{"formula": "LiEr2(SO4)2F3", "sg": "Pbcn", "xc": "r2SCAN", "field gradient Vzz (Li) [×10²¹ V/m²]": 0.093, "field gradient's asymmetry (Li)": 0.65, "quadrupole coupling size (Li) [MHz]": 0.090, "highest NQR line (Li) [MHz]": 0.048, "field gradient Vzz (S) [×10²¹ V/m²]": -0.71, "field gradient's asymmetry (S)": 0.91}
{"formula": "LiH4IO6·H2O", "sg": "P-1", "xc": "r²SCAN+rVV10", "field gradient Vzz (Li) [×10²¹ V/m²]": 0.121, "field gradient's asymmetry (Li)": 0.44, "quadrupole coupling size (Li) [MHz]": 0.117, "highest NQR line (Li) [MHz]": 0.060, "field gradient Vzz (I) [×10²¹ V/m²]": -22.3, "field gradient's asymmetry (I)": 0.12}
{"formula": "BaNiMo2O8", "sg": "R-3", "xc": "r²SCAN+U", "field gradient Vzz (Ba) [×10²¹ V/m²]": 0.37, "field gradient's asymmetry (Ba)": 0.00, "quadrupole coupling size (Ba) [MHz]": 2.12, "highest NQR line (Ba) [MHz]": 1.06, "field gradient Vzz (Ni) [×10²¹ V/m²]": 0.26, "field gradient's asymmetry (Ni)": 0.00}
{"formula": "BaPt2Al9", "sg": "I41/amd", "xc": "r2SCAN", "field gradient Vzz (Ba) [×10²¹ V/m²]": -1.56, "field gradient's asymmetry (Ba)": 0.00, "quadrupole coupling size (Ba) [MHz]": 8.90, "highest NQR line (Ba) [MHz]": 4.45}
{"formula": "Ag3Bi3MnSe8", "sg": "R-3m", "xc": "r²SCAN+rVV10", "field gradient Vzz (Mn) [×10²¹ V/m²]": -0.38, "field gradient's asymmetry (Mn)": 0.00, "quadrupole coupling size (Mn) [MHz]": 3.04, "highest NQR line (Mn) [MHz]": 0.911}
{"formula": "C13H14BrNO3S", "sg": "P-1", "xc": "r²SCAN+rVV10", "field gradient Vzz (N) [×10²¹ V/m²]": 2.78, "field gradient's asymmetry (N)": 0.27, "quadrupole coupling size (N) [MHz]": 1.37, "highest NQR line (N) [MHz]": 1.12, "field gradient Vzz (S) [×10²¹ V/m²]": -1.11, "field gradient's asymmetry (S)": 0.57}
{"formula": "Ti6Au2ON", "sg": "Fm-3m", "xc": "r2SCAN", "field gradient Vzz (Ti) [×10²¹ V/m²]": -4.09, "field gradient's asymmetry (Ti)": 0.00, "quadrupole coupling size (Ti) [MHz]": 24.4, "highest NQR line (Ti) [MHz]": 5.23, "field gradient Vzz (Au) [×10²¹ V/m²]": 0.00, "field gradient Vzz (O) [×10²¹ V/m²]": 0.00}
{"formula": "La3Bi2Se", "sg": "Immm", "xc": "r²SCAN+rVV10", "field gradient Vzz (Bi) [×10²¹ V/m²]": -1.36, "field gradient's asymmetry (Bi)": 0.52, "quadrupole coupling size (Bi) [MHz]": 13.9, "highest NQR line (Bi) [MHz]": 2.27, "field gradient Vzz (Se) [×10²¹ V/m²]": -2.01, "field gradient's asymmetry (Se)": 0.38}